Na₃Tl₂InO₆ (C2/m, #12) by r2SCAN → first-order pressure coefficient of the electronic gap 31.2 meV/GPa, calculated volume deformation potential of the band gap aV -2.82 eV, calculated direct-gap volume deformation potential aV -3.26 eV, bulk modulus (K) 90.4 GPa
SrNdH₅ (I4₁md, #109) by r2SCAN → electron band mass 0.79 m_e
AgC3N2H6S (P-1), H vacancy, site 2i at 0.4 0.34 0.5, in equilibrium with the phases into which the crystal would decompose by r²SCAN+rVV10 with HSE06 band edges (remark: further charges may be stable) → E_form at the VBM (q = +1) -0.45 eV, E_form at the VBM (q = 0) 1.47 eV, E_form at the VBM (q = -1) 5.34 eV
La₆Si₂AsTe₃ (C2/m, #12) by r²SCAN+rVV10 → worst-axis ρ0λ 51.4 ×10⁻¹⁶ Ω m²
Si₅C₅H₂ (P3m1, #156) by HSE06 → calculated energy gap 2.86 eV
CaBi₂ZrO₆ (R3, #146) by r2SCAN → minimum zirconium–oxygen bond distance d_min 2.05 Å, minimum bismuth–oxygen bond distance d_min 2.22 Å, minimum calcium–oxygen bond distance d_min 2.28 Å
LiNiN (Pmc2₁, #26) by r2SCAN → largest atomic magnetic moment 0.83 Bohr magnetons, magnetic polarization J 0.00 T, ferromagnetic stabilization energy relative to the lowest competing magnetic order -92.6 meV per magnetic atom
Pd₄Ag₃Au (I4/mmm, #139) by r2SCAN → V/N 16.0 Å³/atom